Calculated properties

AgInO$_{8}$Se$_{2}$ [C2/m], temp. 300 K by r2SCAN => 50% thermal conductivity accumulation frequency at 100 nm grain size 57 cm^-1, 90% thermal conductivity accumulation frequency at 100 nm grain size 214 cm^-1
CoF$_{6}$Ru [P1] by r2SCAN+U => magnetic moment 0.00 μB per atom
Al$_{5}$IrTi$_{2}$ [C222] by HSE06 => calculated E$_{gap}$ 0.00 eV
SrAl2O4 [P21] by r2SCAN (remark: signs depend on the cell's orientation) => ionic Pockels coefficient r22 1.05 pm/V, ionic Pockels coefficient r32 0.48 pm/V, ionic Pockels coefficient r52 -0.36 pm/V, ionic Pockels coefficient r12 0.39 pm/V, ionic Pockels coefficient r61 -0.29 pm/V, ionic Pockels coefficient r43 0.01 pm/V
Ta4Al3 [P6/mmm], V substituting for Ta (8-fold site), 1 in 16 by HSEsol => DOS near E$_{F}$ (about ±0.4 eV) 0.586 states/eV per atom
C$_{8}$H$_{6}$Br$_{2}$CdN$_{4}$ [Cmcm], (110) face, H-terminated, with CN (out of CNBr$_{2}$) and 2 N beneath, from the bulk band edges by r2SCAN+rVV10 => surface electron affinity χ 4.60 eV
Rh$_{2}$Ti$_{3}$Zr [P4mm] by r2SCAN => Zr 4d partial density of states at the Fermi level per eV per Zr atom 0.51, Ti 3d partial density of states at the Fermi level per eV per Ti atom 0.50, Rh 4d partial density of states at the Fermi level per eV per Rh atom 0.28
BaInLa [P4/nmm] by r2SCAN => N(E$_{F}$) 0.51 per eV per atom
HfZrO$_{4}$ (HZO) [Cmmm], C replacing Zr (CZr) by r2SCAN with HSE06 band edges => zero-phonon line energy E$_{ZPL}$ for capture of an electron by the defect with charge +4 4.29 eV, lattice relaxation energy for electron capture by the +4 charge state 3.32 eV, average phonon energy for electron capture in charge state +4 36 meV, lower bound to the Huang-Rhys S factor for electron capture at a centre in charge state +4 92.4, classical ΔE$_{b}$ for nonradiative electron capture at charge +4 0.07 eV
ceria (CeO$_{2}$) by LDA => ε(0) 26.8 [lab value: static permittivity = 26 (bulk)]
K2Mn3V2O8(CO3) [P63/m] by r2SCAN+U => square root of the per-axis mean-square displacement (MSD) of K at 298 K 0.120 angstrom, square root of the per-axis mean-square displacement (MSD) of Mn at 298 K 0.089 angstrom, square root of the per-axis mean-square displacement (MSD) of V at 298 K 0.074 angstrom, square root of the per-axis mean-square displacement (MSD) of C at 298 K 0.090 angstrom, square root of the per-axis mean-square displacement (MSD) of O at 298 K 0.105 angstrom
B2 InLa by r2SCAN => a-axis length 3.958 angstrom, density 6.793 g/cm3, average nearest-neighbor distance ⟨d$_{NN}$⟩ 3.428 angstrom [lab value: a = 3.985 Å (CsCl type, 298 K)]
LiNp$_{2}$RbSe$_{4}$ [Cmcm] by r2SCAN+rVV10 => calculated E$_{gap}$ 0.16 eV
chalcopyrite CdGeAs2 [I-42d] by LDA => atomic volume 24.5 Å^3/atom
AlCuMg$_{2}$Te$_{4}$ [I-42m] by WC (remark: doubtful: it includes the strain energy of another functional's geometry) => ΔE$_{f}$ -0.53 eV/atom
Ca2MgBeSb2H2 [P3m1], 1 + 1 superlattice by r2SCAN => harmonic mean of the directional hole effective masses 0.352 m_0
C$_{28}$H$_{20}$N$_{2}$O$_{4}$ [C2/c], pressure: 1.5 GPa by HSE06+D3(BJ) => calculated E$_{gap}$ 1.57 eV
AlSb(111)B/Sb$_{2}$Te$_{2}$Se(0001) by r2SCAN+rVV10 => ideal work of separation 0.482 J/m², shortest film–substrate distance 3.04 angstrom, interface dipole 0.238 eV
MnF3 [P-1] by r2SCAN+U => 300 K effective density of valence-band states N$_{V}$ 6e+19 per cm³, separation of the two highest valence bands in the VBM spin channel 0.00 eV, absolute VBM↑–VBM↓ separation 2.60 eV
Au$_{5}$Cu$_{5}$In$_{2}$ [C2/m] by r2SCAN => optical dielectric constant (real part, 633 nm) -11, imaginary part of the dielectric function at 633 nm 8.0
paramontroseite VO2 [Pnma], +1.2% biaxial strain in the (010) plane by r2SCAN (remark: without LO-TO splitting) => highest Γ-point phonon frequency 598 cm^-1 [lab value: unstrained VO2 (low-temperature phase, P21/c): highest zone-centre phonon = 710 cm⁻¹ (infrared-active, E perpendicular to a_m, infrared spectroscopy)]
Cu$_{2}$S$_{2}$Sc$_{2}$SeTe [Cm] by PBEsol => atomic volume 20.0 Å^3/atom
AlMgO$_{5}$P [P2$_{1}$/c] by r2SCAN => square root of the per-axis mean-square displacement (MSD) of Mg at 0 K 0.051 angstrom, square root of the per-axis mean-square displacement (MSD) of Al at 0 K 0.044 angstrom, square root of the per-axis mean-square displacement (MSD) of P at 0 K 0.040 angstrom, square root of the per-axis mean-square displacement (MSD) of O at 0 K 0.057 angstrom
Cl$_{7}$Fe$_{2}$K$_{2}$ [C2/m] by r2SCAN+U+rVV10 => atomic volume 31.4 Å^3/atom
Ca$_{2}$CoFe$_{3}$O$_{12}$Sr$_{2}$ [Pm] by r2SCAN+U => magnetic moment at the Co site 2.47 μ_B
Ti5Zn2C3 [R-3m] by r2SCAN => N(E$_{F}$) 0.39 per eV per atom
Cd$_{2}$MgO$_{3}$SZn [Pm] by PBEsol => bulk modulus B 98 GPa
AsBi$_{2}$In$_{2}$Na$_{2}$Sb$_{5}$ [P2$_{1}$/m] by HSE06 => calculated E$_{gap}$ 0.63 eV
Ca$_{2}$HfO$_{6}$Sn [P2$_{1}$/c], free carriers (electrons) by HSE06 with spin–orbit coupling => thermopower at 300 K for a doping level of 1e+18 cm⁻³ -421 μV/K, thermopower at 300 K for a doping level of 1e+19 cm⁻³ -240 μV/K, thermopower at 300 K for a doping level of 1e+20 cm⁻³ -115 μV/K, thermopower at 300 K for a doping level of 1e+21 cm⁻³ -46 μV/K
CN$_{4}$Ti$_{5}$ [R-3m] by r2SCAN => 400–700 nm absorption cross section per volume of a sphere in water in the small-particle limit 32 μm²/μm³, 700–1350 nm absorption cross section per volume of a sphere in water in the small-particle limit 4.0 μm²/μm³
AsNiSe [P2$_{1}$/c] by r2SCAN => Ni 3d partial density of states at the Fermi level per eV per Ni atom 0.77, As 4s partial density of states at the Fermi level per eV per As atom 0.094, As 4p partial density of states at the Fermi level per eV per As atom 0.30, Se 4p partial density of states at the Fermi level per eV per Se atom 0.35
rhombohedral indium monoselenide by DD-r2SCANH => calculated direct band gap 1.427 eV [lab value: smallest direct gap = 1.35 eV (rhombohedral)]